Calculated properties

compound & space group & system & theory & remark & result \\
\hline
lutetium indium oxide Lu$_{7}$InO$_{12}$ & Pm & on the lattice of Sc7InO12 & optB88-vdW & - & calculated smallest valence-to-conduction band gap at the same k-point 2.816 eV \\
amorphous Si89Ta11 oxide & - & - & a learned potential & - & density (d) 2.734 g/cm3; total atom concentration 64.70 atoms/nm³; average cation CN 4.114 \\
zinc antimonide Zn$_{3}$Sb$_{2}$ & C2/m & - & r2SCAN & - & volume per atom 25.3 A^3/atom \\
amorphous As$_{23}$Te$_{50}$Se$_{26.9}$ & - & - & HSE06 & a learned potential made the glass & calculated electronic band gap ignoring tail states 1.51 eV \\
magnesium cadmium selenide MgCd$_{2}$Se$_{3}$ & Cmc2$_{1}$ & +2% biaxial strain in the (001) plane & HSE06 & - & volume per atom 28.7 A^3/atom \\
double perovskite Ca$_{2}$NiWO$_{6}$ & - & - & r2SCAN+U & - & bulk elastic modulus 160 GPa \\
manganese carbide Mn$_{2}$C & Pnnm & (1 2 0)-oriented surface & r2SCAN & - & γ$_{surf}$ 2.08 J m⁻² \\
SrPt(PO4)2 & C2/m & - & r2SCAN & without LO-TO splitting & highest optical phonon frequency at Γ 1208 1/cm \\
barium platinum phosphide BaPt$_{2}$P$_{3}$ & P2$_{1}$/c & - & r2SCAN & - & elastic shear modulus 35.6 GPa; E 94.9 GPa; lateral contraction ratio ν 0.33; crystal density 7.58 g/cm3; bulk modulus under hydrostatic loading 89.1 GPa; universal elastic anisotropy index 6.7 \\
BiAlMg6 & Amm2 & - & r2SCAN & - & CIELAB lightness L* 92; a* (CIELAB colour) -1; b* value -1; CIELAB chroma 1 \\
Zr-Ag-Zn compound ZrAg$_{2}$Zn$_{3}$ & P4/mmm & - & r2SCAN & - & elastic shear modulus 36.2 GPa; E 97.5 GPa; lateral contraction ratio ν 0.35; crystal density 8.47 g/cm3; bulk modulus under hydrostatic loading 107 GPa; universal elastic anisotropy index 3.3 \\
Mg5S3SeTe & Imm2 & +2.25% shear strain between [100] and [010] & r2SCAN & - & minimum optical phonon frequency ω$_{min}$ at the Γ point (imaginary modes negative) 50.30 1/cm; direction-averaged optical dielectric constant 4.171; n$_{∞}$ (orientational average) 2.042 \\
brownmillerite Sr$_{2}$In$_{2}$O$_{5}$ & - & -1% uniaxial strain along [001] & HSE06 & - & calculated smallest valence-to-conduction band gap at the same k-point 2.290 eV \\
Y-Zn-In compound Y$_{2}$ZnIn$_{3}$ & P6$_{3}$/mmc & - & r2SCAN & - & volume per atom 24.0 A^3/atom \\
Ag2TeSeS2 & Cc & - & r2SCAN+rVV10 & without LO-TO splitting & highest optical phonon frequency at Γ 349 1/cm \\
Zr-Ti-Co compound Zr$_{4}$Ti$_{3}$Co$_{2}$ & C2/m & - & r2SCAN & - & interband ε$_{2}$ at 3 eV 19; interband ε$_{2}$ at 5 eV 8.1 \\
InSe(0001) [P6$_{3}$/mmc]/CeO$_{2}$(111) [Fm$\bar{3}$m] junction & - & - & r2SCAN+rVV10 & - & work of interfacial separation 0.43 J m⁻²; shortest interatomic distance across the interface 3.40 Å; interface dipole barrier -0.38 eV \\
Ba7Th(BO3)6 & R-3 & - & r2SCAN & - & crystal density 5.12 g/cm3; energy relative to competing phases 10 meV/atom; atomisation energy per atom 6.49 eV atom⁻¹ \\
lutetium uranium oxide Lu$_{6}$UO$_{12}$ & R$\bar{3}$ & - & r2SCAN & - & average Lu vibrational frequency ω$_{av}$ 136 1/cm; average U vibrational frequency ω$_{av}$ 175 1/cm; average O vibrational frequency ω$_{av}$ 415 1/cm \\
Re-Pt compound RePt$_{2}$ & Cmcm & - & optB86b-vdW & - & DOS within ~0.2 eV of E$_{F}$ 0.695 states/eV per atom \\
Co-Ir-Ni-Ga compound Co$_{2}$IrNi$_{3}$Ga$_{2}$ & P$\bar{4}$m2 & +1.5% biaxial strain in the (001) plane, other dimensions held & PBEsol & - & magnetic moment 0.54 μB per atom \\
Sc-Mg-Hf compound Sc$_{4}$MgHf & P4/mmm & - & r2SCAN & - & ħω_p (intraband, unscreened) 2.22 eV; minimum unscreened plasma energy over polarizations 0.87 eV; lowest bulk plasmon energy 13.38 eV; −Re(ε)/Im(ε) at a wavelength of 633 nm 0.29; solar absorptance of an opaque sample 41 %; daylight transmittance of a 10 nm film 33 % \\
La-Ti-Nb-Bi compound La$_{6}$TiNbBi$_{10}$ & P$\bar{3}$1m & - & PBEsol & - & volume per atom 28.6 A^3/atom \\
C6H6FeN3O2S & P-1 & - & r2SCAN+rVV10 & - & energy above the convex hull 400 meV/atom; atomisation energy per atom 4.74 eV atom⁻¹; crystal density 1.94 g/cm3 \\